Simulation summary

We ran r2SCAN with spin-orbit coupling on NiFe3CaP12 (space group R-3) and found that its E_inv (r2SCAN, negative for inverted bands) is -0.24 eV.
When In5MgCa6 (space group Cmmm) is calculated with DFT-r2SCAN, the width of the photon-energy range with hyperbolic dispersion is 0.00 eV and the average interband dielectric loss factor ε″ over the 800–2500 nm band is 15.
When CdLiCsSe2 (space group I-4m2) is calculated with PBEsol+D3(BJ), the E_f is -1.16 eV/atom.
When a P_Sb center (site 2 of 4) in ordered In0.8Al0.2As0.2Sb0.8 (space group Imm2) (1 in 12) is calculated with SOGGA11 (remark: doubtful: it includes the strain energy of another functional's geometry), the substitution energy is -0.48 eV.